DFT results

When the potassium erbium telluride KErTe₂ in R-3m is calculated with r²SCAN+rVV10, the Bader volume averaged over K sites is 22.1 Å³, the Bader volume averaged over Er sites is 17.1 Å³ and the Bader volume averaged over Te sites is 48.9 Å³.

When NiBe in Pm-3m is calculated with r²SCAN, the Bader volume averaged over Ni sites is 15.4 Å³ and the Bader volume averaged over Be sites is 2.0 Å³.

We ran r²SCAN on intermetallic Sc₄MgAg₃ in Pmmm and found that its Bader volume averaged over Sc sites is 13.3 Å³, its Bader volume averaged over Mg sites is 12.1 Å³ and its Bader volume averaged over Ag sites is 31.6 Å³.

We ran r²SCAN on the lanthanum hafnium vanadium nitride La₂HfVN₅ in Cmc2₁ and found that its Bader volume averaged over La sites is 18.5 Å³, its Bader volume averaged over Hf sites is 11.0 Å³, its Bader volume averaged over V sites is 7.8 Å³ and its Bader volume averaged over N sites is 14.7 Å³.

When the lanthanum rhodium bromide La₆RhBr₁₀ in P-1 is calculated with r²SCAN+rVV10, the Bader volume averaged over La sites is 24.1 Å³, the Bader volume averaged over Rh sites is 36.3 Å³ and the Bader volume averaged over Br sites is 40.7 Å³.

We ran r²SCAN on xenotime-type AsDyO₄ and found that its Bader volume averaged over Dy sites is 12.7 Å³, its Bader volume averaged over As sites is 7.6 Å³ and its Bader volume averaged over O sites is 14.5 Å³.

When intermetallic MgAg₆In in Amm2 is calculated with r²SCAN, the Bader volume averaged over Mg sites is 6.4 Å³, the Bader volume averaged over Ag sites is 19.8 Å³ and the Bader volume averaged over In sites is 17.9 Å³.

When intermetallic Ag₃Au₁₂Zn in P4/mmm is calculated with r²SCAN, the Bader volume averaged over Ag sites is 15.2 Å³, the Bader volume averaged over Au sites is 18.2 Å³ and the Bader volume averaged over Zn sites is 11.5 Å³.

We ran r²SCAN on Sb₃Si₃Zr₁₀ in P-62m and found that its Bader volume averaged over Zr sites is 17.2 Å³, its Bader volume averaged over Si sites is 25.3 Å³ and its Bader volume averaged over Sb sites is 28.5 Å³.

When the titanium molybdenum silicide Ti₂MoSi in P4/mmm is calculated with r²SCAN, the Bader volume averaged over Ti sites is 10.2 Å³, the Bader volume averaged over Mo sites is 19.6 Å³ and the Bader volume averaged over Si sites is 19.8 Å³.

We ran r²SCAN on the beryllium aluminum hydride Be₃AlH₉ in Cc and found that its Bader volume averaged over Be sites is 2.1 Å³, its Bader volume averaged over Al sites is 4.5 Å³ and its Bader volume averaged over H sites is 11.0 Å³.

When intermetallic Ni₇Ir₂Cu₂ in P-1 is calculated with r²SCAN, the Bader volume averaged over Ni sites is 10.6 Å³, the Bader volume averaged over Ir sites is 16.0 Å³ and the Bader volume averaged over Cu sites is 10.3 Å³.